We ran r2SCAN+rVV10 on Ga2Se2Te (space group I4_1md, #109) and found that its formation enthalpy is -0.60 eV per atom.
We ran r2SCAN+U on F5Fe2LiO (space group I4_1md, #109) and found that its formation enthalpy is -2.59 eV per atom.